compound; symmetry; functional; remark; result
Bi2TeSe5; Cmcm; r²SCAN+D4; -; total spin moment per formula unit 0.00 μB
tetragonal Al2CuMn; P4/mmm; HISS; other calculations of this phase find no net moment; magnetic moment per formula unit 3.45 μB